Simulation summary

- V₃Ru₄Ge in R3̄m, no. 166, ruthenium-99 Mössbauer spectra: r2SCAN average Mössbauer isomer shift (IS) referenced to ruthenium metal -0.17 mm/s
- Sc₃Ru₄Al in Pmmm, no. 47, ruthenium-99 Mössbauer spectra: r2SCAN average Mössbauer isomer shift (IS) referenced to ruthenium metal -0.22 mm/s
- Zr₂TiRu₅B₂ in P4/mbm, no. 127, ruthenium-99 Mössbauer spectra: r2SCAN average Mössbauer isomer shift (IS) referenced to ruthenium metal -0.13 mm/s
- Y₂MgRu₅Si₂ in P4/mbm, no. 127, ruthenium-99 Mössbauer spectra: r2SCAN average Mössbauer isomer shift (IS) referenced to ruthenium metal -0.39 mm/s
- Sc₂ZrRu₃Si₃ in Amm2, no. 38, ruthenium-99 Mössbauer spectra: r2SCAN average Mössbauer isomer shift (IS) referenced to ruthenium metal -0.26 mm/s
- CrRu3 in Pmm2, 99Ru Mössbauer spectrum: r2SCAN average Mössbauer isomer shift (IS) referenced to ruthenium metal 0.07 mm/s